First-principles data

According to r²SCAN, Sr3GaN3 (space group P6_3/m) (at 300 K) has an upper cut-off frequency enclosing 50% of the integrated spectral thermal conductivity κ(ω) of 55 cm⁻¹ and an upper cut-off frequency enclosing 90% of the integrated spectral thermal conductivity κ(ω) of 123 cm⁻¹.
According to r²SCAN, half-Heusler YNiBi (at 300 K) has an upper cut-off frequency enclosing 50% of the integrated spectral thermal conductivity κ(ω) of 67 cm⁻¹ and an upper cut-off frequency enclosing 90% of the integrated spectral thermal conductivity κ(ω) of 97 cm⁻¹.
According to r²SCAN, BaSr3Ge2 (space group Pmc2_1) (at 600 K) has an upper cut-off frequency enclosing 50% of the integrated spectral thermal conductivity κ(ω) of 32 cm⁻¹ and an upper cut-off frequency enclosing 90% of the integrated spectral thermal conductivity κ(ω) of 108 cm⁻¹.
According to r²SCAN, lithium dihydrogen phosphite (LiH2PO3) (space group Pna2_1) (at 300 K) has an upper cut-off frequency enclosing 90% of the integrated spectral thermal conductivity κ(ω) of 164 cm⁻¹.
At the r²SCAN+rVV10 level, manganese silicon telluride (Mn3Si2Te6) (space group P-31c) (at 300 K) shows an upper cut-off frequency enclosing 50% of the integrated spectral thermal conductivity κ(ω) of 35 cm⁻¹ and an upper cut-off frequency enclosing 90% of the integrated spectral thermal conductivity κ(ω) of 78 cm⁻¹.
At the r²SCAN+rVV10 level, SmBr3 (space group Cmcm) (at 300 K) shows an upper cut-off frequency enclosing 50% of the integrated spectral thermal conductivity κ(ω) of 40 cm⁻¹ and an upper cut-off frequency enclosing 90% of the integrated spectral thermal conductivity κ(ω) of 111 cm⁻¹.
At the r²SCAN level, SrBiVO5 (space group P-1) (at 600 K) shows an upper cut-off frequency enclosing 50% of the integrated spectral thermal conductivity κ(ω) of 40 cm⁻¹ and an upper cut-off frequency enclosing 90% of the integrated spectral thermal conductivity κ(ω) of 414 cm⁻¹.
According to r²SCAN, potassium tetrafluoropalladate(II) (K2PdF4) (space group C2/m) (at 300 K) has an upper cut-off frequency enclosing 50% of the integrated spectral thermal conductivity κ(ω) of 46 cm⁻¹ and an upper cut-off frequency enclosing 90% of the integrated spectral thermal conductivity κ(ω) of 142 cm⁻¹.
According to r²SCAN, AgTiTeO6 (space group C2/c) (at 600 K) has an upper cut-off frequency enclosing 50% of the integrated spectral thermal conductivity κ(ω) of 60 cm⁻¹ and an upper cut-off frequency enclosing 90% of the integrated spectral thermal conductivity κ(ω) of 175 cm⁻¹.
At the r²SCAN level, Mn2CrVSe6 (space group R3) (at 600 K) shows an upper cut-off frequency enclosing 50% of the integrated spectral thermal conductivity κ(ω) of 53 cm⁻¹ and an upper cut-off frequency enclosing 90% of the integrated spectral thermal conductivity κ(ω) of 113 cm⁻¹.
According to r²SCAN, In6ReO12 (space group R-3) (at 300 K) has an upper cut-off frequency enclosing 50% of the integrated spectral thermal conductivity κ(ω) of 56 cm⁻¹ and an upper cut-off frequency enclosing 90% of the integrated spectral thermal conductivity κ(ω) of 310 cm⁻¹.
At the r²SCAN level, RbBe2F5 (space group C2) (at 300 K) shows an upper cut-off frequency enclosing 90% of the integrated spectral thermal conductivity κ(ω) of 498 cm⁻¹.
At the r²SCAN level, ZnBeS2 (space group Pna2_1) (at 600 K) shows an upper cut-off frequency enclosing 50% of the integrated spectral thermal conductivity κ(ω) of 58 cm⁻¹ and an upper cut-off frequency enclosing 90% of the integrated spectral thermal conductivity κ(ω) of 92 cm⁻¹.
According to r²SCAN+rVV10, BaSr3Te4 (space group Pm-3m) (at 600 K) has an upper cut-off frequency enclosing 50% of the integrated spectral thermal conductivity κ(ω) of 48 cm⁻¹ and an upper cut-off frequency enclosing 90% of the integrated spectral thermal conductivity κ(ω) of 81 cm⁻¹.
At the r²SCAN level, MnGaSe3 (space group Pnma) (at 300 K) shows an upper cut-off frequency enclosing 50% of the integrated spectral thermal conductivity κ(ω) of 34 cm⁻¹ and an upper cut-off frequency enclosing 90% of the integrated spectral thermal conductivity κ(ω) of 91 cm⁻¹.
According to r²SCAN+rVV10, Ba2AgAlS4 (space group P21/c) (at 300 K) has an upper cut-off frequency enclosing 50% of the integrated spectral thermal conductivity κ(ω) of 31 cm⁻¹ and an upper cut-off frequency enclosing 90% of the integrated spectral thermal conductivity κ(ω) of 165 cm⁻¹.
At the r²SCAN level, magnesium tetraphosphide (MgP4) (space group P2_1/c) (at 300 K) shows an upper cut-off frequency enclosing 50% of the integrated spectral thermal conductivity κ(ω) of 72 cm⁻¹ and an upper cut-off frequency enclosing 90% of the integrated spectral thermal conductivity κ(ω) of 209 cm⁻¹.
According to r²SCAN+rVV10, tungsten sulfoselenide (WSeS) (space group P-3m1) (at 300 K) has an upper cut-off frequency enclosing 50% of the integrated spectral thermal conductivity κ(ω) of 76 cm⁻¹ and an upper cut-off frequency enclosing 90% of the integrated spectral thermal conductivity κ(ω) of 117 cm⁻¹.
At the r²SCAN level, K2PbO3 (space group P63/mcm) (at 300 K) shows an upper cut-off frequency enclosing 50% of the integrated spectral thermal conductivity κ(ω) of 48 cm⁻¹ and an upper cut-off frequency enclosing 90% of the integrated spectral thermal conductivity κ(ω) of 136 cm⁻¹.
According to r²SCAN+U, Mg30NiVO32 (space group P4/mmm) (at 300 K) has an upper cut-off frequency enclosing 50% of the integrated spectral thermal conductivity κ(ω) of 72 cm⁻¹ and an upper cut-off frequency enclosing 90% of the integrated spectral thermal conductivity κ(ω) of 315 cm⁻¹.
According to r²SCAN, titanium dioxide-II (space group Pbcn) (at 600 K) has an upper cut-off frequency enclosing 50% of the integrated spectral thermal conductivity κ(ω) of 105 cm⁻¹ and an upper cut-off frequency enclosing 90% of the integrated spectral thermal conductivity κ(ω) of 355 cm⁻¹.
According to r²SCAN, indium oxyhydroxide (InO(OH)) (space group Pmn2_1) (at 300 K) has an upper cut-off frequency enclosing 50% of the integrated spectral thermal conductivity κ(ω) of 74 cm⁻¹ and an upper cut-off frequency enclosing 90% of the integrated spectral thermal conductivity κ(ω) of 161 cm⁻¹.
At the r²SCAN level, beta-MoGe2 (space group I4/mmm) (at 600 K) shows an upper cut-off frequency enclosing 50% of the integrated spectral thermal conductivity κ(ω) of 146 cm⁻¹ and an upper cut-off frequency enclosing 90% of the integrated spectral thermal conductivity κ(ω) of 206 cm⁻¹.
At the r²SCAN+U level, Sr2MnWO6 (space group P21/c) (at 300 K) shows an upper cut-off frequency enclosing 50% of the integrated spectral thermal conductivity κ(ω) of 56 cm⁻¹ and an upper cut-off frequency enclosing 90% of the integrated spectral thermal conductivity κ(ω) of 240 cm⁻¹.
According to r²SCAN+rVV10, Ga7AlSb8 (space group F-43m) (at 600 K) has an upper cut-off frequency enclosing 50% of the integrated spectral thermal conductivity κ(ω) of 32 cm⁻¹ and an upper cut-off frequency enclosing 90% of the integrated spectral thermal conductivity κ(ω) of 71 cm⁻¹.
According to r²SCAN+rVV10, Cu2MoSe4 (space group I-42m) (at 600 K) has an upper cut-off frequency enclosing 50% of the integrated spectral thermal conductivity κ(ω) of 42 cm⁻¹ and an upper cut-off frequency enclosing 90% of the integrated spectral thermal conductivity κ(ω) of 90 cm⁻¹.
At the r²SCAN+U level, Ni2HfGeO6 (space group R3) (at 300 K) shows an upper cut-off frequency enclosing 50% of the integrated spectral thermal conductivity κ(ω) of 64 cm⁻¹ and an upper cut-off frequency enclosing 90% of the integrated spectral thermal conductivity κ(ω) of 126 cm⁻¹.
At the r²SCAN level, Ba2Ge (space group Pnma) (at 600 K) shows an upper cut-off frequency enclosing 50% of the integrated spectral thermal conductivity κ(ω) of 25 cm⁻¹ and an upper cut-off frequency enclosing 90% of the integrated spectral thermal conductivity κ(ω) of 85 cm⁻¹.
According to r²SCAN, Lu2WO6 (space group P2/c) (at 600 K) has an upper cut-off frequency enclosing 50% of the integrated spectral thermal conductivity κ(ω) of 52 cm⁻¹ and an upper cut-off frequency enclosing 90% of the integrated spectral thermal conductivity κ(ω) of 145 cm⁻¹.
According to r²SCAN, Sr2SnSe3F2 (space group Pnma) (at 300 K) has an upper cut-off frequency enclosing 50% of the integrated spectral thermal conductivity κ(ω) of 36 cm⁻¹ and an upper cut-off frequency enclosing 90% of the integrated spectral thermal conductivity κ(ω) of 200 cm⁻¹.
At the r²SCAN level, MnFe4SiB2 (space group I4/mcm) (at 600 K) shows an upper cut-off frequency enclosing 50% of the integrated spectral thermal conductivity κ(ω) of 106 cm⁻¹ and an upper cut-off frequency enclosing 90% of the integrated spectral thermal conductivity κ(ω) of 227 cm⁻¹.
According to r²SCAN, BaLa2PdO5 (space group P4/mbm) (at 300 K) has an upper cut-off frequency enclosing 50% of the integrated spectral thermal conductivity κ(ω) of 66 cm⁻¹ and an upper cut-off frequency enclosing 90% of the integrated spectral thermal conductivity κ(ω) of 292 cm⁻¹.